r2SCAN+rVV10 gives P3₂21 CaIr₂P₂(101̄0) deposited on P6₃/mmc manganese telluride (112̄0) a W_sep of 1.35 J m-2, a minimum atom–atom distance between film and substrate of 2.43 Å and a dipole-induced potential shift at the interface of -1.46 eV.
r2SCAN+rVV10 predicts that Pm-3m HoTl(110) on Ia-3 Gd2O3(110) (remark: this method failed a lab check: work of separation) has a W_sep of 2.09 J m-2.
r2SCAN+rVV10 gives Fm3̄m lead selenide (100) deposited on I4/mcm rubidium azide (001) a W_sep of 0.35 J m-2, a minimum atom–atom distance between film and substrate of 2.86 Å and a dipole-induced potential shift at the interface of 0.28 eV.
r2SCAN+rVV10 predicts that Pm-3m Sc3InN(100) on I41/amd MoB(001) has a W_sep of 4.09 J m-2, a minimum atom–atom distance between film and substrate of 2.27 Å and a contact potential difference (CPD) of -1.30 eV.
r2SCAN+rVV10 gives R-3 CaSnF6(01-12) on Pca21 HfO2(210) a W_sep of 1.05 J m-2, a minimum atom–atom distance between film and substrate of 2.11 Å and a dipole-induced potential shift at the interface of -0.00774 eV.
r2SCAN+rVV10 predicts that Im-3m Mo(110) on P-3m1 Sb2Te(0001), fit 2 has a W_sep of 1.79 J m-2, a minimum atom–atom distance between film and substrate of 2.68 Å and a contact potential difference (CPD) of 0.363 eV.
r2SCAN+rVV10 predicts that Pnma titanium monosilicide (001) deposited on P4/mmm iron platinum (100), lattice match 2 has a W_sep of 3.88 J m-2, a minimum atom–atom distance between film and substrate of 2.23 Å and a contact potential difference (CPD) of -0.765 eV.
r2SCAN+rVV10 gives Cmcm La₃TaO₇(001) deposited on Fd3̄m silicon(110) a W_sep of 2.03 J m-2, a minimum atom–atom distance between film and substrate of 1.69 Å and a dipole-induced potential shift at the interface of -2.48 eV.
r2SCAN+rVV10 gives P6₃/mmc ruthenium(0001) deposited on R3̄m boron suboxide (0001) (remark: this method failed a lab check: work of separation) a W_sep of 4.90 J m-2.
r2SCAN+rVV10 gives Im3̄m tantalum(110) deposited on P6̄m2 molybdenum phosphide (101̄1), lattice match 4 a W_sep of 4.85 J m-2, a minimum atom–atom distance between film and substrate of 2.50 Å and a contact potential difference (CPD) of 0.575 eV.
r2SCAN+rVV10 predicts that P6₃/mmc Ti₂AlN(0001) deposited on Fd3̄m magnesium aluminate (111) (remark: this method failed a lab check: work of separation) has a W_sep of 2.91 J m-2.
r2SCAN+rVV10 predicts that F4̄3m gallium arsenide (100) deposited on Fm3̄m sodium chloride (100) has a W_sep of 0.403 J m-2, a minimum atom–atom distance between film and substrate of 2.98 Å and a dipole-induced potential shift at the interface of 0.978 eV.
r2SCAN+rVV10 gives Pm3̄m ruthenium aluminide (100) deposited on P4/nmm Ta₂Se(001) a W_sep of 2.21 J m-2, a minimum atom–atom distance between film and substrate of 2.35 Å and a contact potential difference (CPD) of 0.67 eV.
r2SCAN+rVV10 gives P4/nmm bismuth oxyfluoride (001) deposited on Pnma dicalcium silicide (001) a W_sep of 1.35 J m-2, a minimum atom–atom distance between film and substrate of 2.16 Å and a dipole-induced potential shift at the interface of 0.80 eV.
r2SCAN+rVV10 predicts that P1̄ HZO(101) [baddeleyite (-101)] deposited on P6₃/mmc boron nitride (0001) has a W_sep of 0.445 J m-2, a minimum atom–atom distance between film and substrate of 1.54 Å and a dipole-induced potential shift at the interface of -0.170 eV.
r2SCAN+rVV10 predicts that Pnma ZrPtGe(001) deposited on Pm3̄n trivanadium silicide (111) has a W_sep of 4.38 J m-2, a minimum atom–atom distance between film and substrate of 2.47 Å and a contact potential difference (CPD) of 0.58 eV.
r2SCAN+rVV10 predicts that Pm3̄m SrHg(100) deposited on P6₃/m Nb₃Te₄(101̄0) has a W_sep of 1.21 J m-2, a minimum atom–atom distance between film and substrate of 3.13 Å and a contact potential difference (CPD) of -1.85 eV.
r2SCAN+rVV10 gives Fm3̄m calcium telluride (100) deposited on R3̄m copper indium oxide (011̄2) a W_sep of 0.718 J m-2, a minimum atom–atom distance between film and substrate of 2.48 Å and a dipole-induced potential shift at the interface of -0.336 eV.
r2SCAN+rVV10 gives Cmcm ZrSi(010) on R-3c Ga2O3(10-11) (remark: this method failed a lab check: work of separation) a W_sep of 1.66 J m-2.
r2SCAN+rVV10 predicts that Pbam Bi2Al4O9(001) on C2/m As2Te3(001) has a W_sep of 0.30 J m-2, a minimum atom–atom distance between film and substrate of 1.73 Å and a dipole-induced potential shift at the interface of -1.29 eV.
r2SCAN+rVV10 gives I4/mmm strontium orthotitanate (001) deposited on Pm3̄m barium stannate (100) a W_sep of 1.37 J m-2, a minimum atom–atom distance between film and substrate of 2.02 Å and a dipole-induced potential shift at the interface of -1.89 eV.
r2SCAN+rVV10 predicts that P63/mmc Ti(0001) on Fd-3m HfW2(111) has a W_sep of 5.77 J m-2, a minimum atom–atom distance between film and substrate of 2.59 Å and a contact potential difference (CPD) of -0.49 eV.
r2SCAN+rVV10 gives Fm-3m ZrN(100) on Pnma NaMgF3(101) (remark: this method failed a lab check: work of separation) a W_sep of 0.94 J m-2.
r2SCAN+rVV10 gives Pb(111) on Ta2C(01−11) (anti-CdI2 structure) a W_sep of 1.73 J m-2, a work of adhesion W_ad (at most 2γ_metal) of 0.931 J m-2, an equilibrium contact angle of 0 degrees and an equilibrium interfacial distance d_0 of 2.47 Å.
r2SCAN+rVV10 gives R3̄m Bi₂Te₂Se(0001) deposited on Fm3̄m barium oxide (100) a W_sep of 0.386 J m-2, a minimum atom–atom distance between film and substrate of 3.37 Å and a dipole-induced potential shift at the interface of 1.53 eV.
r2SCAN+rVV10 predicts that Pm3̄m rubidium auride oxide (110) deposited on F4̄3m cadmium selenide (110) has a W_sep of 0.32 J m-2 and a minimum atom–atom distance between film and substrate of 3.39 Å.
r2SCAN+rVV10 gives Aea2 Si₂CN₄(100) deposited on F4̄3m indium arsenide (110) a W_sep of 0.779 J m-2, a minimum atom–atom distance between film and substrate of 1.89 Å and a dipole-induced potential shift at the interface of 0.966 eV.
r2SCAN+rVV10 gives Ir(111) on ZrO2-ended BaZrO3(001) (cubic perovskite structure) (remark: this method failed a lab check: a work of adhesion's change between two substrates) a W_sep of 1.32 J m-2, a work of adhesion W_ad (at most 2γ_metal) of 1.32 J m-2 and an equilibrium contact angle of 123 degrees.
r2SCAN+rVV10 predicts that cobalt aluminide (110) on a magnesium oxide (001) (rock salt type) substrate (remark: this method failed a lab check: a work of adhesion's change between two substrates) has a W_sep of 0.71 J m-2, a work of adhesion W_ad (at most 2γ_metal) of 0.71 J m-2 and an equilibrium contact angle of 137 degrees.
r2SCAN+rVV10 predicts that Pm3̄m LaPb₃(100) deposited on Fd3̄m silicon(100) (remark: this method failed a lab check: work of separation) has a W_sep of 1.61 J m-2.
r2SCAN+rVV10 predicts that Fm3̄m niobium nitride (100) deposited on Cmcm nickel monoboride (010) has a W_sep of 2.08 J m-2, a minimum atom–atom distance between film and substrate of 2.03 Å and a contact potential difference (CPD) of -1.94 eV.
r2SCAN+rVV10 gives ruthenium(0001) on a Zr-terminated calcium zirconate (010) (orthorhombic perovskite type) substrate (remark: this method failed a lab check: a work of adhesion's change between two substrates) a W_sep of 1.67 J m-2, a work of adhesion W_ad (at most 2γ_metal) of 1.67 J m-2 and an equilibrium contact angle of 119 degrees.